Si0.5Ge0.5 (Fd-3m, #227), substitutionally disordered alloy | r²SCAN | volume 21.4 Å³/atom
triclinic AgAu2F12 (silver gold fluoride) (P-1, #2) | r2SCAN+rVV10 | gap slope with pressure -12.1 meV/GPa | calculated gap slope with log volume 0.29 eV | calculated least direct gap slope with log volume 0.29 eV | log moment slope with log volume 0.03 | hydrostatic bulk modulus 24.3 GPa
tetragonal Mo-Pd compound MoPd3 (I4/mmm, #139) | r²SCAN | volume 14.8 Å³/atom
tetragonal V-Rh-Pt compound V5RhPt4 (P4/mmm, #123) | SOGGA (remark: doubtful: it includes the strain energy of another functional's geometry) | formation energy -0.54 eV/atom
orthorhombic RbZnAuS2 (rubidium zinc gold sulfide) (Cmme, #67) | r²SCAN | lattice thermal conductivity along a at 300 K by the Boltzmann equation in r2SCAN 1.22 W/(m K) | lattice thermal conductivity along b at 300 K by the Boltzmann equation in r2SCAN 0.43 W/(m K) | lattice thermal conductivity along c at 300 K by the Boltzmann equation in r2SCAN 1.10 W/(m K) | free path beyond which half of the heat is carried at 300 K by the Boltzmann equation in r2SCAN 4.4 nm | mean lattice thermal conductivity with one isotope of each element at 300 K by the Boltzmann equation in r2SCAN 0.93 W/(m K) | share of the heat-carrying phonons' scattering that is by four-phonon collisions at 300 K by the Boltzmann equation in r2SCAN 22.7 %
monoclinic Ti-Nb-Au compound TiNbAu6 (C2/m, #12) | r²SCAN | net magnetic moment 0.00 μB/atom
triclinic MnCs4As2S8 (P-1, #2) | r2SCAN+rVV10 | nearest neighbours (As–S) 2.13 Å | nearest neighbours (Mn–S) 2.59 Å | nearest neighbours (Cs–S) 3.34 Å
hexagonal Mg-Pt-Ga-Pb compound Mg4Pt2GaPb (P-6m2, #187), in the Mg4Pt2GaGe lattice | HSE06 | density of states within about 0.2 eV of the Fermi level 0.138 states/eV per atom
Fd-3m YRh2(110) on Amm2 La4O4Se3(110) | r2SCAN+rVV10 | shortest distance across 2.05 Å | interface dipole 0.06 eV
monoclinic CuSbTe3 (P21/m, #11) | r2SCAN+rVV10 | formation energy 0.00 eV/atom
InGa3O6 (P-1), holes | r2SCAN with spin–orbit coupling (remark: The holes are so heavy that they may hop rather than move in bands, which the calculation assumes) | Seebeck coefficient at 900 K (doping 1e+18 per cm³) 862 μV/K | Seebeck coefficient at 900 K (doping 1e+19 per cm³) 664 μV/K | Seebeck coefficient at 900 K (doping 1e+20 per cm³) 465 μV/K | Seebeck coefficient at 900 K (doping 1e+21 per cm³) 266 μV/K
CsPb(CO3)F (P-6m2), electrons | HSE06 with spin–orbit coupling | highest power factor over relaxation time (with a coefficient of at least 100 microvolt per K, 600 K) 19 ×10¹⁰ W/(m K² s)
Ti5Ge3/InGaP2(001) Schottky junction | r2SCAN with HSE06 band edges (remark: this method failed a lab check: a barrier's change between two contacts on one III–V crystal; this method failed a lab check: a barrier's change between two nitrides or other such compounds on Si or Ge) | electron barrier 0.79 eV | hole barrier 0.94 eV
trigonal Ir3Si2 (iridium silicide) (P-3m1, #164) | r²SCAN | states at Fermi level with spin-orbit coupling 0.19 per eV per atom | cohesive energy with spin-orbit coupling 6.34 eV/atom
rhombohedral TiK2Si3O9 (R3, #146) | r2SCAN shifted to the HSE06 gap | refractive index at 589 nm (across c) 1.68 | refractive index at 589 nm (along c) 1.65
monoclinic AgCr3O8 (silver chromium oxide) (C2/m, #12) | r2SCAN+U | rms displacement along one axis at 0 K (Ag) 0.045 Å | rms displacement along one axis at 0 K (Cr) 0.039 Å | rms displacement along one axis at 0 K (O) 0.062 Å
AgScS2 (P3m1) | HSE06 | elastic constant C33 119.9 GPa | elastic constant C44 13.91 GPa | Poisson's ratio (Hill average) 0.351 | longitudinal speed of sound in a polycrystal 4.882 km/s | transverse speed of sound in a polycrystal 2.340 km/s | elastic Debye temperature 283.8 K
rhombohedral Mg2In3TiS8 (magnesium indium titanium sulfide) (R-3m, #166) | r2SCAN and HSE06 | highest polar longitudinal frequency 392 cm-1
monoclinic Zn3O9S2 (P21/m, #11), point defect Cu_Zn, Wyckoff position 2a (0, 0, 0) | r2SCAN with HSE06 band edges | zero phonon line (hole capture at charge -1) 3.66 eV | relaxation energy (hole capture at charge -1) 1.46 eV | mean phonon energy (hole capture at charge -1) 53 meV | classical barrier to nonradiative capture (hole capture at charge -1) 0.83 eV | emission peak if radiative (hole capture at charge -1) 2.20 eV | emission width at 300 K (hole capture at charge -1) 0.74 eV
orthorhombic AgBiSe2 (silver bismuth selenide) (Fdd2, #43) | r2SCAN+rVV10 | nearest neighbours (Bi–Se) 2.76 Å | nearest neighbours (Ag–Se) 2.77 Å
trigonal Al2Cd2S2Se3 (P-3m1, #164), in the Mg2Al2S2Se3 lattice | HSE06+D3(BJ) | mean electron effective mass 0.29 m_e
rhombohedral LaSrAsSe (R3m, #160), point defect V_As | r2SCAN+rVV10 with HSE06 band edges (remark: further charges may be stable) | emission width at 300 K (electron capture at charge +3) 0.32 eV
Y3Pd3Ga2 (Cmcm) | r²SCAN | wavelength (dip in reflectance) 440 nm | reflectance (dip in reflectance) 37 %
non-crystalline S0.33Se0.31Ge0.19As0.17 | r2SCAN+rVV10 (remark: a learned potential made the glass) | electronic dielectric constant 5.75 | static dielectric constant 8.79